| formula | space group | functional | result |
|---|---|---|---|
| tetragonal NbTaC2 | P4/mmm, no. 123 | PET-MAD-S 1.6 (machine-learned potential) | volume of the conventional unit cell 44.82 Å³; number of formula units Z 1; volume per atom 11.20 Å³ |
| tetragonal VMnAl2 | P4/mmm, no. 123 | LDA | unit cell volume (Z = 1) 51.43 Å³; volume per atom 12.86 Å³ |